DFT results

DFT (r2SCAN) gives tetragonal Ca1 Ge2 Ir2 in I4/mmm, no. 139 a Ca-3d N(EF) per eV per Ca atom of 0.18, an Ir-5d N(EF) per eV per Ir atom of 0.25, a Ge-4s N(EF) per eV per Ge atom of 0.033 and a Ge-4p N(EF) per eV per Ge atom of 0.16. DFT (r2SCAN) predicts that ScMgZrPd in P4mm has a Sc-3d N(EF) per eV per Sc atom of 1.02, a Zr-4d N(EF) per eV per Zr atom of 1.60 and a Pd-4d N(EF) per eV per Pd atom of 0.094. DFT (r2SCAN) gives cubic Al1 Rh1 Y4 in F4̄3m, no. 216 an Y-4d N(EF) per eV per Y atom of 0.66, a Rh-4d N(EF) per eV per Rh atom of 0.18 and an Al-3p N(EF) per eV per Al atom of 0.30. DFT (r2SCAN) predicts that Th2Cu4GaSi3 in P-4m2 has a Th-6d N(EF) per eV per Th atom of 0.35, a Th-5f N(EF) per eV per Th atom of 0.18, a Cu-3d N(EF) per eV per Cu atom of 0.092, a Ga-4s N(EF) per eV per Ga atom of 0.074, a Ga-4p N(EF) per eV per Ga atom of 0.20 and a Si-3p N(EF) per eV per Si atom of 0.21. r²SCAN+rVV10 predicts that orthorhombic Cs1 Rh1 Se3 U1 in Cmcm, no. 63 has a Rh-4d N(EF) per eV per Rh atom of 0.64, a U-6d N(EF) per eV per U atom of 0.074, a U-5f N(EF) per eV per U atom of 0.96 and a Se-4p N(EF) per eV per Se atom of 0.087. DFT (r2SCAN) gives monoclinic As4 Hf3 Ni1 Pd3 in Pm, no. 6 a Hf-5d N(EF) per eV per Hf atom of 0.12, a Ni-3d N(EF) per eV per Ni atom of 0.097, a Pd-4d N(EF) per eV per Pd atom of 0.052, an As-4s N(EF) per eV per As atom of 0.003 and an As-4p N(EF) per eV per As atom of 0.052. DFT (r2SCAN) predicts that monoclinic As1 B2 Ni8 in C2/m, no. 12 has a Ni-3d N(EF) per eV per Ni atom of 0.67, a B-2p N(EF) per eV per B atom of 0.22, an As-4s N(EF) per eV per As atom of 0.061 and an As-4p N(EF) per eV per As atom of 0.29. DFT (r2SCAN) gives hcp Ir in P63/mmc an Ir-5d N(EF) per eV per Ir atom of 1.07. DFT (r2SCAN) predicts that hexagonal Ag5 Au1 in P6̄2m, no. 189 has an Ag-4d N(EF) per eV per Ag atom of 0.040 and an Au-5d N(EF) per eV per Au atom of 0.067. DFT (r2SCAN) gives monoclinic Mg3 S8 Sc4 in C2/m, no. 12 a Sc-3d N(EF) per eV per Sc atom of 0.90 and a S-3p N(EF) per eV per S atom of 0.039. DFT (r2SCAN) gives tetragonal Sb2 V1 in I4/mcm, no. 140 a V-3d N(EF) per eV per V atom of 0.84, a Sb-5s N(EF) per eV per Sb atom of 0.047 and a Sb-5p N(EF) per eV per Sb atom of 0.18. r²SCAN+rVV10 predicts that AmOI in P4/nmm has an Am-6d N(EF) per eV per Am atom of 0.035, an Am-5f N(EF) per eV per Am atom of 0.72, an O-2p N(EF) per eV per O atom of 0.10 and an I-5p N(EF) per eV per I atom of 0.037. DFT (r2SCAN) predicts that LaPd2SnAs in P4/nmm has an As-4p N(EF) per eV per As atom of 0.45. DFT (r2SCAN) predicts that orthorhombic Co2 Cr1 Pd6 in Fmmm, no. 69 has a Cr-3d N(EF) per eV per Cr atom of 1.17, a Co-3d N(EF) per eV per Co atom of 0.75 and a Pd-4d N(EF) per eV per Pd atom of 0.40. DFT (r2SCAN) gives tetragonal Au1 Ca1 Ga3 in I4mm, no. 107 a Ca-3d N(EF) per eV per Ca atom of 0.26, an Au-5d N(EF) per eV per Au atom of 0.086, a Ga-4s N(EF) per eV per Ga atom of 0.056 and a Ga-4p N(EF) per eV per Ga atom of 0.33. DFT (r2SCAN) predicts that orthorhombic Ag3 Au2 Ge1 in Imma, no. 74 has an Ag-4d N(EF) per eV per Ag atom of 0.043, an Au-5d N(EF) per eV per Au atom of 0.10, a Ge-4s N(EF) per eV per Ge atom of 0.10 and a Ge-4p N(EF) per eV per Ge atom of 0.49. DFT (r2SCAN) gives Y2RhIr in P4/mmm an Y-4d N(EF) per eV per Y atom of 0.18, a Rh-4d N(EF) per eV per Rh atom of 0.28 and an Ir-5d N(EF) per eV per Ir atom of 0.35. DFT (r2SCAN) gives tetragonal Ir1 O4 Sr2 in I4₁/acd, no. 142 a Sr-4d N(EF) per eV per Sr atom of 0.039, an Ir-5d N(EF) per eV per Ir atom of 1.43 and an O-2p N(EF) per eV per O atom of 0.19. DFT (r2SCAN) predicts that YRu6As4 in P-6m2 has an Y-4d N(EF) per eV per Y atom of 0.25, a Ru-4d N(EF) per eV per Ru atom of 0.60, an As-4s N(EF) per eV per As atom of 0.037 and an As-4p N(EF) per eV per As atom of 0.14. DFT (r2SCAN) gives Sc2Ni2Cu in P4/mbm a Sc-3d N(EF) per eV per Sc atom of 0.78, a Ni-3d N(EF) per eV per Ni atom of 0.37 and a Cu-3d N(EF) per eV per Cu atom of 0.10. DFT (r2SCAN) predicts that orthorhombic Ca1 Hf1 Ni10 in Pmmm, no. 47 has a Ca-3d N(EF) per eV per Ca atom of 0.16, a Hf-5d N(EF) per eV per Hf atom of 0.39 and a Ni-3d N(EF) per eV per Ni atom of 0.72. DFT (r2SCAN) predicts that orthorhombic Mn1 Ni1 Pd1 S4 in Imma, no. 74 has a Ni-3d N(EF) per eV per Ni atom of 0.43, a Mn-3d N(EF) per eV per Mn atom of 0.37, a Pd-4d N(EF) per eV per Pd atom of 0.49 and a S-3p N(EF) per eV per S atom of 0.32. DFT (r2SCAN) gives Ba2Au4ZnGe3 in P-4m2 a Ba-5d N(EF) per eV per Ba atom of 0.48, an Au-5d N(EF) per eV per Au atom of 0.12, a Zn-3d N(EF) per eV per Zn atom of 0.005, a Ge-4s N(EF) per eV per Ge atom of 0.048 and a Ge-4p N(EF) per eV per Ge atom of 0.56. DFT (r2SCAN) gives orthorhombic Ir3 Sr2 in Cmce, no. 64 a Sr-4d N(EF) per eV per Sr atom of 0.12 and an Ir-5d N(EF) per eV per Ir atom of 0.75.